First-principles data

According to r²SCAN+rVV10, tetragonal ZrSiSe(001)/orthorhombic VB(111) has a work of separation W_sep of 1.23 J/m², a shortest nearest-neighbour distance across the interface of 2.08 Å and a contact potential of 0.22 eV.

According to DFT-r2SCAN, Sc2MnSi3 (space group P63/mmc) has a magnetic moment of 0.1 μ_B/atom.

At the r²SCAN+rVV10 with HSE06 band edges level, cubic LiCl(100) on top of SiO2(100) [P41212], fit 2 shows a valence band discontinuity ΔE_v (positive if higher in LiCl) of 0.916 eV and a conduction band discontinuity ΔE_c (positive if higher in LiCl) of 1.25 eV.

At the r²SCAN+rVV10 level, a Sb2Te3/SnS2 van der Waals heterostructure (remark: unreliable, as it has next to no gap) shows an interlayer binding energy of 13.63 meV/Å², an interlayer spacing of 3.466 Å and an interface dipole of -0.186 eV.